Calculated properties

LuZnAsO [#166] by BLYP → unit cell volume (hexagonal axes) 429.4 Å³, number of formula units Z 6, volume per atom 17.89 Å³